Hf2VMn3 (R-3m)
functional: DFT (r2SCAN)
ωp: 2.56 eV
square root of the mean-square Fermi velocity: 2.49 ×10⁵ m/s
λ × ρ0: 23.5 ×10⁻¹⁶ Ω m²
ħω_p,min: 2.49 eV
highest plasma frequency ωp in any direction: 2.59 eV
ρ0λ along the best axis: 22.6 ×10⁻¹⁶ Ω m²